First-principles data

formula	symmetry	system	theory	remark	result
rhombohedral CdClF	No. 166	-	r2SCAN+rVV10	-	energy above hull 4 meV/atom; cohesive energy 3.15 eV/atom; density 4.93 g/cm³
cubic IrCoY2	No. 225	-	r2SCAN meta-GGA	-	net magnetic moment 0.00 μB/atom
Ba2CuTeO6	I4/mmm	-	r2SCAN meta-GGA	-	mean Bader basin volume (Ba) 21.4 Å³; mean Bader basin volume (Cu) 9.3 Å³; mean Bader basin volume (Te) 8.4 Å³; mean Bader basin volume (O) 12.6 Å³
trigonal Pt2Co9Fe	No. 156	biaxially strained by +1% in the (11-20) plane	HSE06 hybrid DFT	-	calculated band gap 0.00 eV
rhombohedral Pd2H3	No. 167	-	r2SCAN meta-GGA	-	energy above competing phases 90 meV/atom; states at Fermi level 0.18 per eV per atom
monoclinic Sn2OS3	No. 12	-	r2SCAN+rVV10	-	density 4.78 g/cm³; cohesive energy 4.00 eV/atom
Sn6SiO8	F-43m	neutral O vacancy, site 16e at 0.9 0.9 0.9, O-rich	r2SCAN meta-GGA	Another defect let the crystal relax to a form that is 7 meV per atom lower, so the crystal is unstable at 0 K	unrelaxed formation energy 4.17 eV; change of net moment 0.0 μB
rhombohedral tristrontium dibismuthide	No. 148	temp. 600 K	r2SCAN+rVV10	metallic, and in good metals electrons carry most of the heat; the lattice part leaves out scattering by electrons, so may be too high	lattice thermal conductivity (a) 0.54 W/(m K); lattice thermal conductivity (b) 0.54 W/(m K); lattice thermal conductivity (c) 0.50 W/(m K)
monoclinic CoMnP2O8	No. 11	temp. 600 K	r2SCAN+U	-	cubic forces at classical thermal displacements percent of harmonic 19; four phonon percent of heat carrying phonons scattering 13; tunnelling percent of conductivity 19
monoclinic Mg7Si8O24	No. 12	-	r2SCAN meta-GGA	-	electron Frohlich coupling 11.0; mean longitudinal polar phonon 80 meV
rhombohedral Ni3Mg2As	No. 166	-	MACE-MPA-0 (machine-learned potential)	-	volume 13.8 Å³/atom
tetragonal Ga2PdHf	No. 123	-	r2SCAN meta-GGA	-	states at the Fermi level per eV per atom of its element (Hf 5d) 0.75; states at the Fermi level per eV per atom of its element (Pd 4d) 0.32; states at the Fermi level per eV per atom of its element (Ga 4s) 0.039; states at the Fermi level per eV per atom of its element (Ga 4p) 0.19
monoclinic Sr2SiF8	No. 12	-	r2SCAN meta-GGA	-	distance to the next valence band 0.10 eV
orthorhombic Ag5PtPd6	No. 71	-	r2SCAN meta-GGA	-	states at the Fermi level per eV per atom of its element (Pd 4d) 0.84; states at the Fermi level per eV per atom of its element (Pt 5d) 1.45; states at the Fermi level per eV per atom of its element (Ag 4d) 0.089
KZnSb	P-6m2	-	r2SCAN+rVV10 and r2SCAN	-	strongest infrared line 215 cm-1; strongest infrared line's intensity 308 km/mol; total infrared intensity 414 km/mol; highest polar longitudinal frequency 231 cm-1
orthorhombic Bi2Mn	No. 58	in the unit cell of MnSb2	HSE06 hybrid DFT	doubtful: it relaxed to a cell whose proportions differ from the given one's by over 8%	density of states within about 0.2 eV of the Fermi level 0.290 states/eV per atom; spin polarisation near the Fermi level 21.08 %; largest spin moment on one atom 4.486 μB
triclinic Fe9Si12B3O40NH8	No. 1	-	r2SCAN+U+rVV10	-	volume 13.9 Å³/atom
rhombohedral AgPt2Ni	No. 166	(0001) slab, top layer Pt, then Ni	r2SCAN meta-GGA	-	work function 4.99 eV
hexagonal Ga3PdLa3Ge2	No. 189	-	r2SCAN meta-GGA	-	mean interband ε2 from 800 to 2500 nm 27
cubic Be4SO3	No. 215	-	SevenNet-l3i5+D3(BJ) (machine-learned potential)	-	transverse speed of sound in a polycrystal 6.004 km/s; elastic Debye temperature 988.2 K
trigonal IrRb2F6	No. 164	-	HSE06 hybrid DFT	-	sizes of the largest moments within atomic spheres (Ir) 0.55 μB
anorpiment (As2S3)	P-1	at 1 GPa	r2SCAN+D3(BJ)	-	hole mass (harmonic mean over directions) 1.217 m_e; median energy of the optical transitions 5.268 eV
cubic Rh4MgLa	No. 216	-	r2SCAN meta-GGA	-	formation energy -0.47 eV/atom
tetragonal AgNi2Ti2	No. 127	Nb replacing Ti, substitution level 1/12	DFT-LDA	-	density of states within about 0.4 eV of the Fermi level 0.911 states/eV per atom
tetragonal Cu5MgY4	No. 123	-	r2SCAN meta-GGA	-	colour CIELAB (L*) 77; colour CIELAB (a*) 1; colour CIELAB (b*) 10; colour CIELAB (C*) 10
NaMg2AlS4	I-42m	-	PET-OMat-S (machine-learned potential)	without LO-TO splitting	highest zone-center phonon frequency 420 cm-1
tetragonal Al7AgLa2	No. 115	Sn replacing Al (site 2 of 5), substitution level 1/28	DFT (PBEsol)	-	density of states within about 0.4 eV of the Fermi level 0.411 states/eV per atom
monoclinic AsTe2	No. 12	-	r2SCAN+rVV10	-	states at Fermi level with spin-orbit coupling 0.36 per eV per atom
orthorhombic AgBa2O3	No. 71	-	r2SCAN meta-GGA	-	energy above hull 0.0 meV/atom; cohesive energy 4.62 eV/atom; density 6.55 g/cm³
cubic GaRhV6	No. 200	-	r2SCAN meta-GGA	-	resistivity rise at 300 K 0.38 % per K; resistivity at 77 K 10 μΩ cm; resistivity of 8nm wire along best of three axes at 300 K 110 μΩ cm; current weighted mean free path at 300 K 1.7 nm; Drude lifetime at 300 K 6.1 fs; electronic thermal conductivity by Wiedemann Franz at 300 K 7.6 W/(m K)
monoclinic Bi2CaO4	No. 15	-	r2SCAN meta-GGA	-	energy above hull 0.0 meV/atom; cohesive energy 4.45 eV/atom; density 7.01 g/cm³; formation energy with spin-orbit coupling -1.765 eV/atom
trigonal Nb2V2CN	No. 156	-	r2SCAN meta-GGA	-	formation energy -0.76 eV/atom